According to SG4, CuAl3 (space group P-3m1) has a conventional cell volume of 59.00 Å³ and a number of formula units Z of 1.

At the PET-OMAD-S (machine-learned potential) level, IrRhCdGa (space group F-43m) shows a unit-cell volume (Z = 4) of 237.2 Å³.

At the SevenNet-0+D3(BJ) (machine-learned potential) level, Ga2TaNbO8 (space group Cm) shows a conventional cell volume of 306.0 Å³, a number of formula units Z of 2 and a volume per atom of 12.75 Å³.

According to rev-vdW-DF2, (CH5N)(S6)2 (space group P1) has a cell volume (19 atoms) of 343.1 Å³.

At the rev-vdW-DF2 level, GeSb2S2Te2 (space group R3m) shows a volume of the conventional unit cell (hexagonal axes) of 566.8 Å³, a number of formula units Z of 3 and a volume per atom of 26.99 Å³.

According to HSE06, CdPd2Ag (space group Fm-3m) has a unit-cell volume (16 atoms) of 266.5 Å³ and a volume per atom of 16.65 Å³.

At the r2SCAN+rVV10 level, Re3B2 (space group P-3m1) shows a volume of the unit cell of 56.55 Å³ and a number of atoms in the cell of 5.

At the PET-OMat-S (machine-learned potential) level, Ca3Au (space group Pnma) shows a unit-cell volume (16 atoms) of 528.0 Å³.

According to SevenNet-0 (machine-learned potential), PbZrO3 (space group Cm) has a unit-cell volume (20 atoms) of 301.6 Å³.

According to r2SCAN-L, BaPtZnAl2 (space group I4mm) has a volume of the conventional unit cell (Z = 2) of 218.2 Å³.

At the B3LYP level, MgCu2-type CaAl2 shows a volume of the unit cell of 524.4 Å³ and a number of atoms in the cell of 24.

At the PET-OMat-S (machine-learned potential) level, LiCaAs (space group P-6m2) shows a conventional cell volume of 65.19 Å³ and a number of atoms in the cell of 3.